DFT results

Y6PaO12 (yttrium protactinium oxide) (#148) by r²SCAN → net magnetic moment 0.1 μB/atom
L12 Fe3Ga (Pm-3m), -1% uniaxial strain along [110] by DFT-LDA → net magnetic moment 1.7 μB/atom
BaSrNbO4 (barium strontium niobium oxide) (#107) by r²SCAN → net magnetic moment 0.0 μB/atom
AgMnO8S2 (#12) by r2SCAN+U → net magnetic moment 0.0 μB/atom
Sc-Mg-Zr compound Sc2Mg3Zr (#123) by r²SCAN → net magnetic moment 0.0 μB/atom
Bi2ZnMnO6 (bismuth zinc manganese oxide) (#99) by r2SCAN+U → net magnetic moment 0.0 μB/atom
La5Fe2Te2 (lanthanum iron telluride) (#64) by r2SCAN+rVV10 → net magnetic moment 0.0 μB/atom
Re2SCl12 (P21/m) by r2SCAN+rVV10 → net magnetic moment 0.0 μB/atom